DFT results

## ZrFeRhGa in F-43m, +1.5% biaxial strain in the (001) plane
DFT-PBEsol results
lowest optical phonon frequency at Γ (imaginary shown as negative): 180.9 cm-1

## CaGeN in No. 129, uniaxial strain ∥ [001]: +3%, transverse dimensions constant
DFT-PBEsol results
lowest optical phonon frequency at Γ (imaginary shown as negative): 117.0 cm-1

## K2SrOsO6 in Fm-3m
DFT-r2SCAN results
lowest optical phonon frequency at Γ (imaginary shown as negative): -59.72 cm-1

## α-TiCr2, sheared by +1.12% between the [001] and [110] axes
PET-OMat-S (machine-learned potential) results
lowest optical phonon frequency at Γ (imaginary shown as negative): 229.5 cm-1

## ZrNi2Si2 in No. 139, biaxially strained by -0.75% in the (110) plane
DFT-HSE06 results
lowest optical phonon frequency at Γ (imaginary shown as negative): 171.8 cm-1

## AlBP2 in No. 160, sheared by +1.2% between the [1-100] and [0001] axes
DFT-PBEsol results
lowest optical phonon frequency at Γ (imaginary shown as negative): 129.6 cm-1
mean electronic dielectric constant ε∞: 9.948
directionally averaged long-wavelength refractive index: 3.154

## HfZrRu2Sb2 in P-4m2, +1.2% uniaxial strain along [110]
DFT-PBEsol results
lowest optical phonon frequency at Γ (imaginary shown as negative): 90.64 cm-1

## Sr2Ag3In in No. 8
DFT-PBEsol results
lowest optical phonon frequency at Γ (imaginary shown as negative): 62.08 cm-1
electron-phonon coupling strength λ: 0.366
electronic mean free path ℓ at 300 K: 6.043 nm

## Mo2RuIr5Al4 in I4/mmm, -0.8% uniaxial strain along [100]
DFT-PBEsol results
lowest optical phonon frequency at Γ (imaginary shown as negative): 102.0 cm-1

## ordered GaAs0.2Sb0.8 in No. 160
DFT-PBEsol results
remark: metallic, and in good metals electrons carry most of the heat; the lattice part leaves out scattering by electrons, so may be too high
lowest optical phonon frequency at Γ (imaginary shown as negative): 33.39 cm-1
lattice thermal conductivity at 300 K, averaged over x, y and z: 18.13 W/(m K)
300 K lattice thermal conductivity (LTC) transverse to the c axis: 19.01 W/(m K)
average κL at 300 K (isotopically pure): 18.47 W/(m K)

## titanite-type CaGe2O5 in C2/c, +2% biaxial strain in the (001) plane, other dimensions held
DFT-r2SCAN results
lowest optical phonon frequency at Γ (imaginary shown as negative): 87.85 cm-1
mean electronic dielectric constant ε∞: 3.562
directionally averaged long-wavelength refractive index: 1.887

## Be2Zn3S4Se in No. 119
PET-MAD-S 1.6 (machine-learned potential) results
lowest optical phonon frequency at Γ (imaginary shown as negative): 75.76 cm-1
lattice thermal conductivity at 300 K, averaged over x, y and z: 24.94 W/(m K)
300 K lattice thermal conductivity (LTC) transverse to the c axis: 28.97 W/(m K)
average κL at 300 K (isotopically pure): 27.16 W/(m K)

## Sc2PN in No. 123, under 4.5 GPa
DFT-HSE06 results
lowest optical phonon frequency at Γ (imaginary shown as negative): -184.9 cm-1

## theta-tantalum mononitride, biaxially strained by -1.5% in the (10-10) plane
DFT-PBEsol results
lowest optical phonon frequency at Γ (imaginary shown as negative): 544.4 cm-1

## Pt2NiGa in No. 123
DFT-HSE06 results
remark: doubtful: the run may have ended in a false, metastable or unconverged electronic or spin state
lowest optical phonon frequency at Γ (imaginary shown as negative): 87.38 cm-1

## ordered Ga0.4Al0.6P0.8As0.2 in No. 44, under 4 GPa
DFT-PBEsol results
lowest optical phonon frequency at Γ (imaginary shown as negative): 71.78 cm-1

## ZnPdAu6 in No. 139, in the unit cell of CdPdAu6
DFT-PBEsol results
lowest optical phonon frequency at Γ (imaginary shown as negative): 46.99 cm-1

## Sr2BaBN3 in No. 123
DFT-PBEsol results
remark: doubtful: two programs disagree under PBEsol
lowest optical phonon frequency at Γ (imaginary shown as negative): 59.62 cm-1

## BaAu in No. 166, in the unit cell of BaIr
PET-OMat-S (machine-learned potential) results
lowest optical phonon frequency at Γ (imaginary shown as negative): 54.25 cm-1

## Cu3Au2Sn in No. 12, biaxially strained by -1% in the (010) plane
PET-OMAD-S (machine-learned potential) results
lowest optical phonon frequency at Γ (imaginary shown as negative): 72.16 cm-1

## ordered WSi0.75Ge1.25 in No. 44, under 15 GPa
PET-OMAD-S (machine-learned potential) results
lowest optical phonon frequency at Γ (imaginary shown as negative): 148.9 cm-1

## Cu3TaS3Te in No. 160
DFT-PBEsol results
lowest optical phonon frequency at Γ (imaginary shown as negative): 80.01 cm-1
mean electronic dielectric constant ε∞: 7.437
directionally averaged long-wavelength refractive index: 2.727
signed birefringence (nε − nω): 0.040

## ordered GaSbSe0.5S0.5Te2 in No. 10
r2SCAN+D3(BJ) results
lowest optical phonon frequency at Γ (imaginary shown as negative): -89.83 cm-1

## Nb2GaAl3 in R-3m, at 9 GPa
DFT-PBEsol results
lowest optical phonon frequency at Γ (imaginary shown as negative): 105.9 cm-1